Simulation summary

Task: estimate the PBEsol result for rocksalt TaC (pressure: 15 GPa).
Answer: room-temperature resistivity 12.2 μΩ·cm
As measured, TaC (Fm-3m) at ambient pressure has a resistivity of 25 μΩ cm (298 K).

Task: estimate the rev-vdW-DF2 result for Li2CN2 in I4/mmm, no. 139.
Answer: ΔH_f -0.75 eV/atom

Task: estimate the r²SCAN result for Mn3FePt5Ga in P4/nmm.
Answer: site magnetic moment (max.) 4.07 μ_B, μ_0M 0.00 T, unsigned degree of spin polarisation at E_F 0.0 % and energy of the lowest non-ferromagnetic order relative to the ferromagnetic state -168 meV per magnetic atom

Task: estimate the r²SCAN result for SrCaHg4 in P6/mmm, no. 191.
Answer: calculated bandgap energy 0.00 eV

Task: estimate the r2SCAN+rVV10 result for CdTiTeO6 in P312, no. 149.
Answer: density ρ 5.82 g/cm^3, E_hull (compound itself excluded from the hull) -14 meV per atom and crystal binding energy relative to isolated atoms 4.84 eV/atom

Task: estimate the r²SCAN result for NiSbTe in P2_13, no. 198.
Answer: magnetic moment per atom 0.00 Bohr magnetons per atom

Task: estimate the PBE result for BaNiCrF7 in Imma, no. 74.
Answer: density ρ 4.12 g/cm^3 and crystal binding energy relative to isolated atoms 4.61 eV/atom

Q: What does PET-OMAD-S (machine-learned potential) give for NaHF2 in I4/mcm (remark: without LO-TO splitting)?
A: The highest Γ-point phonon frequency is 1660 cm-1.
When NaHF2 (R-3m) is measured, the highest zone-centre phonon is 1500 cm⁻¹ (A2u, HF2 asymmetric stretch, broad band, vibrational and neutron spectroscopy).

Task: estimate the HSE06 result for Ho2(BF4)3F3 in R3c.
Answer: density ρ 4.07 g/cm^3 and E_hull (compound itself excluded from the hull) 23 meV per atom

Q: What does SCAN give for a neutral Li-on-In antisite defect in LiIn in Pm-3m, no. 221 (Li-rich case, periodic cell with 32 atoms) (remark: doubtful: it includes the strain energy of another functional's geometry)?
A: The energy of formation is -0.66 eV.

Task: estimate the r2SCAN+rVV10 result for the (001) surface of ZrSnTe in P4/nmm.
Answer: workfunction 4.74 eV

Task: estimate the r²SCAN result for Sc2Hf3Pt3C in P63/mcm.
Answer: density ρ 13.16 g/cm^3, crystal binding energy relative to isolated atoms 6.82 eV/atom and total density of states (TDOS) at E_F 0.847 per eV per atom

Task: estimate the r²SCAN result for Li2MnOS in Imma.
Answer: density ρ 3.16 g/cm^3, E_hull (compound itself excluded from the hull) 20 meV per atom and crystal binding energy relative to isolated atoms 4.09 eV/atom

Task: estimate the r²SCAN result for ThCuAs2 in P4/nmm, no. 129.
Answer: calculated bandgap energy 0.00 eV

Q: What does r2SCAN+rVV10 give for Ba2Cd2As3 in C2/m, no. 12?
A: The density ρ is 6.00 g/cm^3, the E_hull (compound itself excluded from the hull) is -2 meV per atom and the crystal binding energy relative to isolated atoms is 3.30 eV/atom.

Q: What does r2SCAN+U give for K2MnPdF6 in P4/m, no. 83?
A: The density ρ is 3.94 g/cm^3 and the E_hull (compound itself excluded from the hull) is 51 meV per atom.

Q: What does r2SCAN+rVV10 give for HfOSe in P4/nmm, no. 129?
A: The average volume per atom is 14.6 Å^3/atom.

Q: What does r²SCAN give for a MnP-type PtSi(011) slab?
A: The workfunction is 4.97 eV.
As measured, PtSi (Pnma) has a work function of 4.97 eV.

Q: What does Boltzmann equation in r2SCAN, with Hf's mass set to 91.2 give for HfZrN2Se in P-6m2, no. 187 (temperature: 300, mass of: Hf, mass: 91.2)?
A: The relative coherence contribution to the lattice thermal conductivity at 300 K (BTE, r2SCAN, one element's mass changed) is 4 %, the relative weight of four-phonon processes in the scattering of heat-conducting phonons at 300 K after changing the mass of one atomic species (r2SCAN Boltzmann transport) is 5 % and the phonon mean free path at 50% cumulative lattice thermal conductivity at 300 K (BTE, r2SCAN, one element's mass changed) is 39.3 nm.

Q: What does r²SCAN give for InAl4Sb5 in I-4, no. 82?
A: The magnetic moment per atom is 0.00 Bohr magnetons per atom.

Q: What does r2SCAN, for the best-conducting or the mean polarisation give for HfZrAsI2 in P3m1, no. 156 (wavelength: 633, thickness: 10)?
A: The lowest plasmon resonance energy (max-conductivity or avg. polarization) is 18.59 eV.

Task: estimate the SCAN result for cubic KTaO3 (-3.6% equibiaxial strain in (001)) (remark: doubtful).
Answer: harmonic average of the effective mass of holes over crystal directions 1.425 m_0

Task: estimate the PBE result for Rb2CuVS4 in Fddd.
Answer: calculated direct band gap 1.51 eV

Q: What does PBEsol give for CaCu5 in P6/mmm, no. 191?
A: The calculated bandgap energy is 0.00 eV.

Q: What does r²SCAN give for Co2NiAl2 in I4/mmm, no. 139?
A: The density ρ is 6.57 g/cm^3, the E_hull (compound itself excluded from the hull) is 61 meV per atom, the crystal binding energy relative to isolated atoms is 4.69 eV/atom and the total density of states (TDOS) at E_F is 0.71 per eV per atom.

Q: What does r2SCAN+rVV10 give for Li7Pr2C in P2/m, no. 10 (remark: 4f moments left out)?
A: The magnetic moment per atom is 0.00 Bohr magnetons per atom.

Task: estimate the PBE result for Ti6GaSn in P-3m1, no. 164.
Answer: incompressibility 117 GPa

Task: estimate the PET-OMat-S (machine-learned potential) result for YBi2O4F in P4/mmm, no. 123.
Answer: lowest Γ-point phonon frequency excluding acoustic modes (imaginary reported as negative) -93.17 cm-1

Q: What does r²SCAN give for GeSi2O6 in Fdd2?
A: The calculated direct band gap is 5.65 eV.

Task: estimate the r²SCAN result for KEu2Mg4Ge4 in Immm, no. 71.
Answer: ΔH_f -0.47 eV/atom

Task: estimate the r²SCAN result for HfRuPdSi2 in I-4m2.
Answer: elastic stiffness c33 352.5 GPa, elastic stiffness c44 77.11 GPa, Drude ħω_p (rms average over x, y and z) 4.971 eV, intraband plasma frequency ω_p (E ∥ ab) 4.261 eV, intraband plasma frequency ω_p (E ∥ c) 6.149 eV and mean ρ_0 × λ over crystal directions 12.93 10⁻¹⁶ Ω m²

Q: What does r²SCAN give for LiCu2Al in Fm-3m, no. 225?
A: The average C_abs/V of a small sphere in water (λ = 700–1350 nm) is 0.8 μm² per μm³ and the average C_abs/V of a small sphere in water (λ = 400–700 nm) is 26.6 μm² per μm³.